Computed values

formula, symmetry, theory, result
Ba2YO4, I4/mmm, DFT (r2SCAN), volume of the conventional unit cell 257.5 Å³; number of atoms in the cell 14
RuCo2Ni, Cm, PET-OMat-S (machine-learned potential), volume of the conventional unit cell (Z = 2) 92.96 Å³
TaPt2Cu, Pmmm, MACE-MPA-0 (machine-learned potential), volume of the conventional unit cell 61.02 Å³; number of formula units Z 1
Be3ZnCd2Se3Te3, P31m, DFT-PBEsol, volume of the conventional unit cell 288.2 Å³; number of formula units Z 1; volume per atom 24.02 Å³
Mg6Zn2CN, P4/mmm, PET-OMat-S (machine-learned potential), volume of the conventional unit cell 163.9 Å³; number of formula units Z 1
Li3Ti4PdPt3In3Sn, R3m, r2SCAN+rVV10, volume of the conventional unit cell (hexagonal axes) 740.2 Å³; number of atoms in the cell 45
RbCoGaF6, P-31c, DFT (r2SCAN), volume of the conventional unit cell 292.5 Å³; number of atoms in the cell 18; volume per atom 16.25 Å³
Y2Cu3Ga2, C2/m, r2SCAN+SOC, volume of the conventional unit cell 249.3 Å³; number of atoms in the cell 14
LiTl2ZnAlS4, C222, DFT (r2SCAN), volume of the conventional unit cell 395.8 Å³; number of formula units Z 2
gamma-CuI, -, DFT-PBEsol, volume of the conventional unit cell 209.9 Å³; number of atoms in the cell 8
Ba16CuGe15Si16, R3, DFT (r2SCAN), "volume of the conventional unit cell (hexagonal axes, 144 atoms) 3816 Å³"
Ga4Al3NSb6, R3m, DFT (r2SCAN), "volume of the conventional unit cell (hexagonal axes, Z = 3) 1109 Å³"
HfTiBS, P63mc, rev-vdW-DF2, volume of the conventional unit cell (Z = 2) 115.6 Å³
Rb2BeHfO4, I-4, r2SCAN+rVV10, volume of the conventional unit cell (Z = 2) 256.8 Å³
IrNi2Cu3, P3m1, SevenNet-0 (machine-learned potential), volume of the conventional unit cell (Z = 1) 73.17 Å³
K2PtCl6-type Rb2ZrCl6, -, DFT-PBEsol, volume of the conventional unit cell 1031 Å³; number of atoms in the cell 36; volume per atom 28.64 Å³
AgIn5, P4/mmm, DFT (r2SCAN), volume of the conventional unit cell 146.1 Å³; number of atoms in the cell 6
VS, C2/m, r2SCAN+rVV10, volume of the conventional unit cell (32 atoms) 507.5 Å³
KYSe2, P-3m1, optB88-vdW, volume of the conventional unit cell (4 atoms) 117.1 Å³
MgZn2TeSe2, P21, r2SCAN+rVV10, volume of the conventional unit cell 306.7 Å³; number of atoms in the cell 12
BaCaSn2O6, P4/mmm, DFT-PBE, volume of the conventional unit cell 140.5 Å³; number of atoms in the cell 10
TiCoNiZn, F-43m, DFT (r2SCAN), volume of the conventional unit cell (Z = 4) 197.0 Å³; volume per atom 12.31 Å³
Al2ZrTi, P4mm, DFT-PBEsol, volume of the conventional unit cell 70.25 Å³; number of atoms in the cell 4
ScAlSi, I4/mmm, DFT (r2SCAN), volume of the conventional unit cell 206.6 Å³; number of atoms in the cell 12
Li5Ti8O16, P1, DFT (r2SCAN), volume of the conventional unit cell (29 atoms) 279.6 Å³; volume per atom 9.640 Å³
CuFe2Se4, C2/m, MACE-MPA-0 (machine-learned potential), volume of the conventional unit cell 245.1 Å³; number of formula units Z 2
Ba2SrO3, P-3m1, DFT (r2SCAN), volume of the conventional unit cell (Z = 1) 119.2 Å³
Si5O4N4, Pmn21, DFT (r2SCAN), volume of the conventional unit cell (26 atoms) 346.6 Å³
ilmenite-type ZnSnO3, R-3, DFT-PBE, volume of the conventional unit cell (hexagonal axes) 357.4 Å³; number of formula units Z 6; volume per atom 11.91 Å³
TaNbCuAl3, R3m, vdW-DF3-opt2, volume of the conventional unit cell (hexagonal axes) 268.4 Å³; number of atoms in the cell 18; volume per atom 14.91 Å³
ScGaAl2O6, Pm, MACE-MPA-0 (machine-learned potential), volume of the conventional unit cell 216.5 Å³; number of formula units Z 2
Co2AlO4, Fd-3m, DFT-PBEsol, volume of the conventional unit cell (56 atoms) 541.3 Å³